First-principles data

When In₃AgAs₂S₂ in P4̄m2 is calculated with r²SCAN, the theoretical band gap is 0.2 eV. When FeNiMg₃₀O₃₂ in P4/mmm is calculated with r²SCAN, the mean field temperature is 207 K, the Curie Weiss temperature is -151 K and the magnon bandwidth is 59 meV. We ran r²SCAN on ZrMo2N4 in Pmmn and found that its theoretical band gap is 0.3 eV. When RbFe(SO4)2 in C2/m is calculated with r2SCAN+U, the electron mass (along a) is 15 m_e and the electron mass (along b) is 36 m_e. We ran rVV10 on ordered GaTe₀.₂₅Se₀.₅S₀.₂₅ in Pm and found that its hole mass (harmonic mean over directions) is 0.157 m_e, its shear modulus (Hill average) is 16.08 GPa, its Young's modulus (Hill average) is 40.69 GPa and its Poisson's ratio (Hill average) is 0.266. When AgPt₃Ca₄ in Pmm2 is calculated with r²SCAN, the interband ε2 (0.5 eV) is 9.5, the interband ε2 (0.75 eV) is 7.4, the interband ε2 (1 eV) is 18, the interband ε2 (1.25 eV) is 22, the interband ε2 (1.5 eV) is 18 and the interband ε2 (2 eV) is 17. When a bromine dopant on a selenium site in gallium selenide (GaSe) in C2/m (site 4i at 0.04 0 0.33) is calculated with r2SCAN+rVV10 with HSE06 band edges, the zero phonon line (hole capture at charge -1) is 1.24 eV, the relaxation energy (hole capture at charge -1) is 0.67 eV, the mean phonon energy (hole capture at charge -1) is 15 meV, the lower bound on the Huang Rhys factor (hole capture at charge -1) is 43.9, the classical barrier to nonradiative capture (hole capture at charge -1) is 0.12 eV and the emission peak if radiative (hole capture at charge -1) is 0.58 eV. When Zn₄Ba₈N₄SbAs₂P in Cm is calculated with PBEsol, the electron effective mass is 0.55 m_e. When a germanium dopant on an oxygen site (next to 1 Zr) in Ruddlesden-Popper ZrBa₂O₄ (1 in 20) is calculated with B3LYP, the theoretical widest gap near the Fermi level is 1.863 eV, the theoretical gap between filled and empty levels is 0.000 eV, the net spin moment of the cell is 2 μB and the largest spin moment on one atom is 0.924 μB. When HfTiGeO6 in P21/c is calculated with r²SCAN, the shear modulus is 98 GPa and the Young's modulus is 257 GPa. When SnInCuTeSe₃ in P1 (+2.4% uniaxial strain along [010]) is calculated with PBEsol, the theoretical band gap is 0.2 eV. We ran r²SCAN on the (0001) face of ZnV₂TiC₂ in R3̄m and found that its surface energy is 1.8 J/m2. We ran r²SCAN on Pb₄Au₃SrBaAs in Pmm2 and found that its theoretical band gap is 0.0 eV. We ran r2SCAN+rVV10 and r2SCAN on o-silicon phosphide and found that its elastic constant (C44) is 16.5 GPa, its elastic constant (C55) is 8.9 GPa and its elastic constant (C66) is 43.5 GPa. When Ag(001) on HfO2(101) (tetragonal zirconia structure) is calculated with r2SCAN+rVV10 (remark: this method failed a lab check: a work of adhesion's change between two substrates), the work of separation is 0.730 J/m², the work of adhesion (at most twice the metal's surface energy) is 0.734 J/m² and the contact angle is 116 degrees. When a lithium interstitial defect in uranium trioxide (UO₃) in Pm3̄m is calculated with r2SCAN with HSE06 band edges (remark: The perfect crystal gains by a distortion that a defect or a carrier set off in another calculation, so it is probably unstable at 0 K, and these numbers are for the undistorted form), the transition level above valence band (+1/0) is 2.46 eV and the transition level below conduction band (+1/0) is 0.79 eV. When Ni₆PtPd₂Mn₃ in C2/m is calculated with HSE03 (remark: doubtful: the cell isn't fully relaxed), the volume is 13 Å³/atom. We ran vdW-DF-C09 on NaYSeTe in R3m and found that its formation energy is -1.6 eV/atom. When Al₈Pd₂Ce in C2/m is calculated with MGGAC, the density of states within about 0.4 eV of the Fermi level is 0.229 states/eV per atom, the spin polarisation near the Fermi level is 13.52 % and the largest spin moment on one atom is 1.017 μB. We ran HSE06 on AgHf₂N in P6₃/mmc and found that its formation energy is -0.9 eV/atom. We ran r²SCAN on MgAuAs in F-43m and found that its reflectance (450 nm) is 37 %, its reflectance (550 nm) is 35 %, its reflectance (633 nm) is 35 % and its reflectance (650 nm) is 35 %. We ran r²SCAN on MnZr₆S₂ in P6̄2m and found that its mean Bader basin volume (Zr) is 17.4 Å³, its mean Bader basin volume (Mn) is 20.1 Å³ and its mean Bader basin volume (S) is 21.7 Å³. When Ta₂Ga₂Cu₃CaO₁₂ in Pn3̄ (at 600 K) is calculated with r²SCAN, the lattice thermal conductivity is 3.9 W/(m K), the isotopically pure lattice thermal conductivity is 3.9 W/(m K), the lattice thermal conductivity in 100 nm grains is 3.0 W/(m K), the lattice thermal diffusivity is 1.0 mm²/s, the isochoric heat capacity is 3.71 MJ/(m³ K) and the heat capacity weighted anharmonic linewidth percent of frequency is 3.9. We ran r²SCAN on InZnCu₄ in F4̄3m and found that its nearest neighbours (Cu–Cu) is 2.43 Å, its nearest neighbours (Cu–In) is 2.86 Å and its nearest neighbours (Cu–Zn) is 2.86 Å.